Simulation summary

intermetallic NiIr3 in I4/mmm, tetragonal by r2SCAN => local magnetic moment on Ni 0.85 Bohr magnetons